Calculated properties

We ran r2SCAN+rVV10 on AgBr5Hg2 (Cm, monoclinic) and found that its electron effective mass mn* (density of states) is 0.38 mₑ, its conduction-band effective DOS at 300 K is 5.9e+18 cm⁻³, its energy offset of the second conduction band from the first is 1.00 eV, its hole mass is 1.3 mₑ, its mdh* is 2.5 mₑ and its valence band effective density of states Nv at 300 K is 9.8e+19 cm⁻³.